Task: estimate the r²SCAN result for In4BAs3Sb2 in Cm, #8.
Answer: unit cell volume 547.5 Å³, number of atoms in the cell 20 and volume per atom 27.38 Å³

Task: estimate the r²SCAN result for CeUSb2 in P-3m1, #164.
Answer: unit cell volume 134.9 Å³ and number of formula units Z 1

Q: What does rVV10 give for BaPdTe in F-43m, #216?
A: The unit cell volume (Z = 4) is 376.2 Å³ and the volume per atom is 31.35 Å³.

Task: estimate the PET-MAD-S 1.6 (machine-learned potential) result for MoPt3Zn2 in P4/mmm.
Answer: unit cell volume 87.19 Å³ and number of formula units Z 1